Computed values

Q: What does r²SCAN+rVV10 and r²SCAN give for HgZnTe2 [Cm]?
A: The stiffness matrix element C11 is 81.3 GPa, the stiffness matrix element C12 is 28.0 GPa, the stiffness matrix element C13 is 33.9 GPa, the stiffness matrix element C22 is 75.0 GPa, the stiffness matrix element C23 is 38.0 GPa and the stiffness matrix element C33 is 72.5 GPa.

Q: What does HSE12 give for YGaCO [R3̄m]?
A: The elastic Debye temperature θ_D is 599.8 K.

Q: What does r²SCAN shifted to the HSE06 gap give for La₃Re₂O₉ [P1̄]?
A: The calculated absorption onset energy minus bandgap is 0.10 eV, the direct absorption edge (α = 10 μm⁻¹) is 1.65 eV, the direct optical absorption coefficient α at λ = 589 nm is 2.5 per μm and the ideal PCE at 0.5 μm absorber thickness (direct transitions only) is 27.4 %.

Task: estimate the HSE06 result for carbon incorporated on the nitrogen sublattice in SrSi₇N₁₀ [Pc] (site at 0.63 0.13 0.3, multiplicity 2, Wyckoff letter a).
Answer: charge-state transition level (3+/2+) referenced to the VBM 0.81 eV, charge-state transition level (3+/2+) under the CBM 4.52 eV, charge-state transition level (2+/+) referenced to the VBM 0.90 eV, charge-state transition level (2+/+) under the CBM 4.43 eV, charge-state transition level (+/0) referenced to the VBM 1.16 eV and charge-state transition level (+/0) under the CBM 4.16 eV

Task: estimate the r2SCAN result for SrBiO₂I [Cmcm].
Answer: root-mean-square displacement of oxygen atoms along a at 298 K 0.091 angstrom, u_rms(O) along b at 298 K 0.123 angstrom, O c-axis RMS displacement at 298 K 0.090 angstrom, root-mean-square displacement of iodine atoms along a at 298 K 0.129 angstrom, u_rms(I) along b at 298 K 0.134 angstrom and I c-axis RMS displacement at 298 K 0.119 angstrom

Task: estimate the r2SCAN result for CaMg₂Ir [Pnma].
Answer: R(450 nm) 53 %, R(550 nm) 55 %, R(633 nm) 57 % and R(650 nm) 57 %

Task: estimate the r²SCAN+rVV10 result for a (310)-oriented surface of Ba₃CdO [I4/mcm].
Answer: workfunction 2.45 eV

Q: What does r²SCAN+U give for Y₄NiMn₃O₁₂ [P1̄]?
A: The valence-band effective DOS at 300 K is 4.8e+19 cm^-3, the energy offset ΔE to the next same-spin valence band is 0.09 eV and the energy spacing ΔE between the α- and β-spin valence-band tops is 1.78 eV.

Q: What does HSE06+SOC give for p-type carriers in SrAg₂Se₂ [P3̄m1]?
A: The max. power factor/τ (T = 300 K) is 8.1 ×10¹⁰ W/(m K² s), the max. power factor/τ (T = 600 K) is 27 ×10¹⁰ W/(m K² s) and the max. power factor/τ (T = 900 K) is 52 ×10¹⁰ W/(m K² s).

Q: What does HSE06 give for La₃Th₂UN₆ [C2/m]?
A: The largest sphere-integrated U moment magnitude is 0.94 Bohr magnetons.

Task: estimate the r²SCAN+rVV10 result for La–Zr–Hf–O glass (30.8 at.% La, 5 at.% Zr, 2.7 at.% Hf and 61.5 at.% O) (remark: a learned potential made the glass).
Answer: density 6.37 g/cm^3

Task: estimate the r²SCAN+U result for CaCu(AsO₄)(OH) [P2₁2₁2₁].
Answer: calculated energy band gap 2.39 eV

Task: estimate the r²SCAN+rVV10 result for La5Y3P8 [R-3m].
Answer: R(450 nm) 33 %, R(550 nm) 32 %, R(633 nm) 35 % and R(650 nm) 35 %

Q: What does r2SCAN give for SnGe₂O₄ [P4₂/mbc]?
A: The mean atomic volume is 15.1 Å3/atom.

Q: What does r²SCAN+rVV10 give for P4/nmm LaOF(101) on F-43m GaAs(111)B, fit 2?
A: The ideal work of separation (W_sep) is 0.874 J/m², the minimum atom–atom distance between film and substrate is 1.82 angstrom and the interface dipole Δ is -1.23 eV.

Task: estimate the r2SCAN result for V₂IrC [P6₃/mmc].
Answer: Fermi-level DOS projected onto V 3d orbitals (per eV per V atom) 0.87, Fermi-level DOS projected onto Ir 5d orbitals (per eV per Ir atom) 0.54 and Fermi-level DOS projected onto C 2p orbitals (per eV per C atom) 0.051